DD-RSH-CAM gives a W substitutional on Al (WAl) in corundum (Al$_{2}$O$_{3}$) a transition level above valence band (+3/+2) of 3.13 eV, a transition level below conduction band (+3/+2) of 6.93 eV, a transition level above valence band (+2/+1) of 3.98 eV, a transition level below conduction band (+2/+1) of 6.07 eV, a transition level above valence band (+1/0) of 5.21 eV and a transition level below conduction band (+1/0) of 4.84 eV.